1. Rb2K2HgBi2 in R-3m: r2SCAN+rVV10 cell volume (hexagonal axes, 21 atoms) 995.0 Å³, volume per atom 47.38 Å³
2. Mo₂NbTa in Fm-3m: r²SCAN cell volume 266.4 Å³, number of formula units Z 4
3. Au₃LaSi₂ in C2/m: r²SCAN cell volume 473.5 Å³, number of formula units Z 4, volume per atom 19.73 Å³
4. Cu₃CoSc₄ in P4/mmm: GGA-PBEsol cell volume (8 atoms) 128.3 Å³, volume per atom 16.04 Å³